AgZn2AlTe4 (I-42m) / r2SCAN + spin-orbit coupling / intrinsic conductivity normalised by the relaxation time τ at 900 K 0.00055 ×10¹⁸ per Ω m s
tetragonal As2SnZn (P-4m2) / r2SCAN + spin-orbit coupling (remark: The undoped crystal's own electrons and holes change the coefficient by 10 μV/K or more up to 10¹⁸ per cm³ at 300 K, up to 10¹⁹ at 600 K and up to 10²⁰ at 900 K, and the second set's often at heavier doping and lower temperature too. Those values, of which some even have their sign reversed, hang on the gap, and on giving electrons and holes the same relaxation time. r2SCAN usually makes a gap too narrow. HSE06 gives these bands a gap of 0.42 eV) / intrinsic conductivity normalised by the relaxation time τ at 300 K 0.091 ×10¹⁸ per Ω m s / intrinsic conductivity normalised by the relaxation time τ at 600 K 0.65 ×10¹⁸ per Ω m s / intrinsic conductivity normalised by the relaxation time τ at 900 K 2.0 ×10¹⁸ per Ω m s